Computed values

Ge5 La5 Pt2 (C2/m, No. 12) by r2SCAN meta-GGA -> unscreened Drude plasma frequency ħω_p 1.94 eV, minimum unscreened ħω_p over polarizations 1.53 eV, position of the lowest plasmon resonance 13.65 eV, fraction of incident sunlight absorbed by an opaque specimen 48 %, fraction of daylight transmitted by a 10-nm-thick film 29 %, hyperbolic bandwidth 0.00 eV
Al1 Mn1 Si1 (P4/nmm, No. 129) by GGA-PBEsol -> atomic volume 13.6 Å3/atom
In3AlO6 (R-3), holes by r2SCAN+SOC -> S at carrier concentration 1e+18 cm⁻³ and T = 600 K 813 μV K⁻¹, S at carrier concentration 1e+19 cm⁻³ and T = 600 K 615 μV K⁻¹, S at carrier concentration 1e+20 cm⁻³ and T = 600 K 416 μV K⁻¹, S at carrier concentration 1e+21 cm⁻³ and T = 600 K 217 μV K⁻¹
NdBO3 (P-1) by r2SCAN meta-GGA -> α$_{h}$ 5.73, average LO phonon energy 58 meV
As3 Cs1 Hf2 O12 (R$\bar{3}$c, No. 167) by HSE06 hybrid DFT -> high-frequency dielectric constant 2.91, refraction index 1.71, linear birefringence 0.043, reflectivity below the band gap 0.068, electronic contribution to the polarizability 27.2 Å³ per formula unit
Ac2 Ca1 Si2 (P4/mbm, No. 127) by r2SCAN meta-GGA -> reflectance trough wavelength 480 nm, reflectance at the dip 44 %
C$_{14}$H$_{32}$Gd$_{2}$O$_{28}$ (P$\bar{1}$, No. 2) by r2SCAN+rVV10 -> electric field gradient V$_{zz}$ at Gd -8.44 ×10²¹ V/m², Gd-site field-gradient asymmetry parameter 0.39, Gd quadrupolar coupling constant C$_{Q}$ (absolute value) 259 MHz, Gd NQR frequency ν$_{NQR}$ (highest line) 133 MHz
Ir1 Mg8 Pd2 (Immm, No. 71) by r2SCAN meta-GGA -> real permittivity ε′ at 633 nm -9.7, Im(ε) at 633 nm 13
La3 O7 Ta1 (P$\bar{1}$, No. 2), mobile electrons by r2SCAN+SOC -> maximum power factor divided by relaxation time at 300 K 11 ×10¹⁰ W/(m K² s), maximum power factor divided by relaxation time at 600 K 21 ×10¹⁰ W/(m K² s), maximum power factor divided by relaxation time at 900 K 27 ×10¹⁰ W/(m K² s)
monoclinic BiVO$_{4}$ (010) grown on pyrochlore Gd$_{2}$Ti$_{2}$O$_{7}$ (100) by r2SCAN+rVV10 -> work of separation W$_{sep}$ 1.29 J/m2, shortest nearest-neighbour distance across the interface 2.11 Å, interface dipole Δ 0.460 eV
Sb12 Sn5 Zn6 (I$\bar{4}$3m, No. 217) by HSE06 hybrid DFT -> calculated E$_{g}$^dir 0.47 eV
Cu1 O4 Sr2 (I4/mmm, No. 139), external pressure of 16 GPa by GGA-PBEsol -> D(E) averaged from about 0.2 eV below to about 0.2 eV above E$_{F}$ 0.334 states/eV per atom
ordered CuBSe$_{0.5}$S$_{1.5}$ (C2, No. 5), substitutional fluorine on the selenium site, optimal growth conditions for forming the defect by r2SCAN with HSE06 band edges -> ΔH$_{f}$ (E$_{F}$ = E$_{VBM}$ + E$_{g}$/2) 1.99 eV
Cd2 Mg1 S3 (Imm2, No. 44), absolute temperature 300 K by r2SCAN meta-GGA -> κ$_{L}$ along a in a single 100 nm grain 5.7 W m⁻¹ K⁻¹, intragranular κ$_{lat}$ along the b axis (grain size 100 nm) 3.0 W m⁻¹ K⁻¹, lattice contribution to the thermal conductivity along c within one grain of size 100 nm 3.3 W m⁻¹ K⁻¹
Al6 As5 P1 (C222, No. 21), biaxial ε$_{∥}$ = +1.5%, (001) plane by r2SCAN meta-GGA -> lowest zone-center optical phonon frequency (negative if imaginary) 100.9 cm⁻¹, average κ$_{L}$ at 300 K 52.37 W m⁻¹ K⁻¹, direction-averaged lattice contribution to the thermal conductivity at 300 K with every element isotopically pure 52.37 W m⁻¹ K⁻¹
La5Ge2Te (I4/mcm) by r2SCAN meta-GGA -> local magnetic moment on Ge -0.04 μ_B